According to DFT (r2SCAN), In₅Ni₂Y (Immm) has a unit cell volume of 331.4 Å³, a number of atoms in the cell of 16 and a volume per atom of 20.71 Å³.